DFT results

compound & space group & functional & result \\
\hline
triclinic SrSeO3 & P1 & r2SCAN meta-GGA & effective hole mass 7° away from the [110] direction 22 m0 \\
tetragonal La4ZrP5 & I4 & r2SCAN+rVV10 & plasma frequency 2.84 eV; rms Fermi velocity ⟨v_F²⟩^(1/2) 5.90 ×10⁵ m/s; ρλ 36.3 ×10⁻¹⁶ Ω m²; min. plasma freq. 2.77 eV; ħω_p (max) 2.97 eV; ρλ along the most favorable axis 33.0 ×10⁻¹⁶ Ω m² \\